Simulation summary

formula & symmetry & theory & remark & result \\
\hline
WTeO6 & P21 & MACE-MPA-0 (machine-learned potential) & doubtful & cell volume 218.5 Å³; number of atoms in the cell 16 \\
Ta2ZrHfSi2 & I4mm & DFT-PBEsol & - & conventional cell volume 210.7 Å³; number of atoms in the cell 12; volume per atom 17.56 Å³ \\
AuSbO4 & Cc & DFT-r2SCAN & - & volume of the conventional unit cell (24 atoms) 291.1 Å³; volume per atom 12.13 Å³ \\
P2Se3 & P-3m1 & DFT (LDA) & - & unit cell volume (5 atoms) 99.63 Å³ \\
Ru2Be2Si & I4/mmm & DFT-r2SCAN & - & unit cell volume 112.7 Å³; number of atoms in the cell 10 \\
AlGaIn2O6 & P-6m2 & DFT-PBE & - & conventional cell volume 116.3 Å³; number of formula units Z 1 \\
TaO2 & I41/a & PET-OMat-S (machine-learned potential) & - & volume of the conventional unit cell (Z = 32) 1151 Å³; volume per atom 11.99 Å³ \\
InAg2Hf & P2/m & vdW-DF & - & cell volume (4 atoms) 85.66 Å³ \\
Ca3B2O6 & R-3c & PBE0 & - & unit cell volume (hexagonal axes) 766.3 Å³; number of atoms in the cell 66 \\
W7S30 & P1 & HSE06+D3 & - & volume of the unit cell (Z = 1) 802.9 Å³ \\
V7Gd8O24 & P-1 & DFT-r2SCAN & - & cell volume V (39 atoms) 453.2 Å³ \\
RuMo2N3 & Cmc21 & DFT-r2SCAN & - & volume of the unit cell 239.3 Å³; number of atoms in the cell 24 \\
PdPtRb4F12 & R-3m & PET-MAD-S 1.6 (machine-learned potential) & - & unit-cell volume (hexagonal axes) 932.9 Å³; number of atoms in the cell 54 \\
Ba3Sr3Zn2CdGe3 & Imm2 & DFT-PBEsol & - & unit cell volume 717.2 Å³; number of atoms in the cell 24; volume per atom 29.88 Å³ \\
CoAuS2 & R-3m & MACE-MPA-0 (machine-learned potential) & - & conventional cell volume (hexagonal axes, Z = 3) 206.3 Å³; volume per atom 17.19 Å³ \\
β-Ge3N4 & P63/m & DFT-PBEsol & - & cell volume (Z = 2) 173.5 Å³ \\
Ca4BaSe5 & R-3m & r2SCAN+rVV10 & - & unit-cell volume (hexagonal axes, 30 atoms) 830.1 Å³ \\
TiZrHfSe6 & P3m1 & r2SCAN+D3(BJ) & - & cell volume V 217.9 Å³; number of formula units Z 1 \\
GaCu3Au3 & P63/m & DFT-r2SCAN & - & volume of the conventional unit cell 206.3 Å³; number of atoms in the cell 14 \\
AlZnAuTi & Pmmm & SG4 & - & volume of the unit cell (4 atoms) 61.39 Å³ \\
NbVF6 & R-3 & r2SCAN+U & - & conventional cell volume (hexagonal axes) 685.0 Å³; number of formula units Z 6 \\
SnTiCaSrO6 & Pmm2 & MACE-MPA-0 (machine-learned potential) & - & cell volume V 131.0 Å³; number of formula units Z 1 \\
Ti2Al2O7 & C2/c & TM & - & unit cell volume (Z = 4) 517.9 Å³ \\
Ba2GeMoO6 & P4/mmm & MACE-MPA-0 (machine-learned potential) & - & volume of the conventional unit cell (10 atoms) 134.9 Å³; volume per atom 13.49 Å³ \\
Sn2Al3LaO8 & Pn-3m & DFT-r2SCAN & - & volume of the unit cell 880.9 Å³; number of atoms in the cell 56 \\
Fe15Mn2Er2 & P63/mmc & DFT-r2SCAN & - & unit cell volume 526.3 Å³; number of formula units Z 2; volume per atom 13.85 Å³ \\
Al2CuRu & Cmme & MS0 & - & volume of the unit cell 210.1 Å³; number of atoms in the cell 16 \\
WLaBaNaO6 & F-43m & DFT-PBEsol & - & cell volume 620.3 Å³; number of formula units Z 4; volume per atom 15.51 Å³ \\
LiBe3AlS5 & P1 & DFT-r2SCAN & - & cell volume (10 atoms) 162.7 Å³ \\
AlZnAsSe & R3m & DFT-r2SCAN & - & unit cell volume (hexagonal axes, 12 atoms) 273.0 Å³; volume per atom 22.75 Å³ \\
SnS & Cmmm & DFT-PBE & - & unit-cell volume (4 atoms) 91.84 Å³ \\
Mo2Se3Te & P-6m2 & rVV10 & - & unit cell volume 270.7 Å³; number of formula units Z 2; volume per atom 22.56 Å³ \\